ZnAl2SeS3 [P1, triclinic] by DFT-r2SCAN => isochoric specific heat capacity (298 K) 0.514 J g⁻¹ K⁻¹
CoFeF4 [P2_1/c, monoclinic] by r2SCAN+U => isochoric specific heat capacity (298 K) 0.673 J g⁻¹ K⁻¹
NiCrF6 [R-3, rhombohedral] by r2SCAN+U => isochoric specific heat capacity (298 K) 0.715 J g⁻¹ K⁻¹
Rb2SeCl6 [Fm-3m, cubic] by r2SCAN+rVV10 => isochoric specific heat capacity (298 K) 0.463 J g⁻¹ K⁻¹
Mg2GeS4 [I-42m, tetragonal] by DFT-r2SCAN => isochoric specific heat capacity (298 K) 0.613 J g⁻¹ K⁻¹
YAlS3 [Pnma] by DFT-r2SCAN => isochoric specific heat capacity (298 K) 0.526 J g⁻¹ K⁻¹
LaTaO4 [P2/c] by DFT-r2SCAN => isochoric specific heat capacity (298 K) 0.303 J g⁻¹ K⁻¹
MgCoTeO6 [P-31c] by r2SCAN+U => isochoric specific heat capacity (298 K) 0.516 J g⁻¹ K⁻¹
Rb2(H3PO4)(SeO4) [Pc, monoclinic] by DFT-r2SCAN => isochoric specific heat capacity (298 K) 0.554 J g⁻¹ K⁻¹
Ca5SnTe6 [C2/m, monoclinic] by r2SCAN+rVV10 => isochoric specific heat capacity (298 K) 0.268 J g⁻¹ K⁻¹
Ba2ZnSi2O7 [C2/c, monoclinic] by DFT-r2SCAN => isochoric specific heat capacity (298 K) 0.425 J g⁻¹ K⁻¹
SrLaAgS3 [P2_1/m, monoclinic] by r2SCAN+rVV10 => isochoric specific heat capacity (298 K) 0.328 J g⁻¹ K⁻¹
MnHfSb2O8 [Cmmm] by r2SCAN+U => isochoric specific heat capacity (298 K) 0.371 J g⁻¹ K⁻¹
SrLaMnTaO6 [Pc, monoclinic] by r2SCAN+U => isochoric specific heat capacity (298 K) 0.365 J g⁻¹ K⁻¹
PdPtF6 [R-3, rhombohedral] by DFT-r2SCAN => isochoric specific heat capacity (298 K) 0.395 J g⁻¹ K⁻¹
Ga5P3Te2S [Pmm2] by DFT-r2SCAN => isochoric specific heat capacity (298 K) 0.341 J g⁻¹ K⁻¹
LiCaNiF6 [P-31c, trigonal] by r2SCAN+U => isochoric specific heat capacity (298 K) 0.854 J g⁻¹ K⁻¹
Bi3AsTe6 [R3m, rhombohedral] by r2SCAN+rVV10 => isochoric specific heat capacity (298 K) 0.167 J g⁻¹ K⁻¹
BaSnS3 [Pnma, orthorhombic] by r2SCAN+rVV10 => isochoric specific heat capacity (298 K) 0.329 J g⁻¹ K⁻¹
Mg4TeSe2S [P-4m2, tetragonal] by r2SCAN+rVV10 => isochoric specific heat capacity (298 K) 0.439 J g⁻¹ K⁻¹
Cu3Nb2O8 [P-1, triclinic] by DFT-r2SCAN => isochoric specific heat capacity (298 K) 0.494 J g⁻¹ K⁻¹